Calculated properties

NiCu2Zn9 (P-1)
functional: r²SCAN
formation energy per atom: -0.09 eV per atom